[r2SCAN+rVV10] C12H5Cl2F4Hg2NO2 [P21]: unit cell volume (Z = 2) = 724.6 Å³, volume per atom = 12.94 Å³
[GGA-PBEsol] LiCuAl2Se2S2 [C2]: cell volume V (Z = 2) = 325.9 Å³
[r²SCAN] Co3FeSe4S4 [R3]: unit cell volume (hexagonal axes) = 549.7 Å³, number of formula units Z = 3, volume per atom = 15.27 Å³
[MACE-MPA-0 (machine-learned potential)] monoclinic Zr8N3O2 [C2/m]: volume of the conventional unit cell (26 atoms) = 392.3 Å³, volume per atom = 15.09 Å³
[r²SCAN] trigonal Al3Ni2Co [P-3m1]: unit cell volume = 70.38 Å³, number of formula units Z = 1, volume per atom = 11.73 Å³
[r²SCAN] rhombohedral Sn2SrAs2 [R-3m]: unit cell volume (hexagonal axes) = 420.2 Å³, number of atoms in the cell = 15
[r²SCAN] rhombohedral AgTbO2 [R-3m]: volume of the conventional unit cell (hexagonal axes) = 200.9 Å³, number of atoms in the cell = 12, volume per atom = 16.74 Å³
[r²SCAN] tetragonal Al8Cu4Ca [I4/mmm]: unit cell volume (Z = 2) = 392.6 Å³